Compound	Space group	System	Theory	Result
Bi₁₂O₂₀Sn	I23	Vac_Sn, growth conditions giving the lowest defect formation energy	r2SCAN with HSE06 band edges	formation energy (EF = Eg/2) 1.27 eV
Li4P2O7	C2/c	-	r2SCAN shifted to the HSE06 gap	refractive index at 589 nm at 47° to the c axis 1.52; refractive index at 589 nm for light polarized along b 1.53; refractive index at 589 nm for light polarized at 33° to a 1.53
Ni₅O₈	C2/m	-	r2SCAN+U	n-type DOS effective mass 3.8 m_e; effective DOS Nc (T = 300 K) 1.9e+20 cm⁻³; CB1–CB2 separation within the CBM spin channel 0.29 eV; hole effective mass mp* 4.6 m_e; mh* (DOS) 6.2 m_e; valence band effective density of states Nv at 300 K 3.8e+20 cm⁻³
BaF₁₂Rh₂	P1̄	nanosheet, layer count 1	HISS	VBM depth below vacuum 11.59 eV
La₂O₉SiTi₂	C2/m	p-type conduction	HSE06+SOC	thermopower S with 1e+18 carriers/cm³ at 900 K 792 μV/K; thermopower S with 1e+19 carriers/cm³ at 900 K 593 μV/K; thermopower S with 1e+20 carriers/cm³ at 900 K 395 μV/K; thermopower S with 1e+21 carriers/cm³ at 900 K 203 μV/K
KNbS₃	Amm2	-	DFT-PBEsol	heat of formation -1.02 eV per atom
AlNaNbO₁₂P₃	R3c	-	DFT-r2SCAN	electron effective mass in the ab plane 5.5 m_e; me*[001] 5.2 m_e
AuCuS₃Se	P2₁/m	-	DFT-r2SCAN	E_hull 40 meV/atom; cohesive energy Ec 3.22 eV per atom; crystal density 5.93 g/cm3; energy of formation including the spin-orbit interaction -0.108 eV per atom
NaP₁₅	P1̄	-	r2SCAN+rVV10	heat of formation -0.10 eV per atom
IrMgRh₂	Cmmm	-	DFT-r2SCAN	average volume of magnesium atoms by Bader partitioning 5.0 Å3; average volume of rhodium atoms by Bader partitioning 17.2 Å3; average volume of iridium atoms by Bader partitioning 17.4 Å3
Cs3NaCa2F9	P-3m1	-	DFT-r2SCAN	TC 49 K; MFA critical temperature Tc 67 K; ΘCW 67 K; magnon bandwidth W 335 meV
H₆Rb₃Rh	Fm3̄m	uniaxial strain ∥ [110]: -1.6%	HSE06+BSE	refractive index n at 589 nm with electron-hole interaction 2.001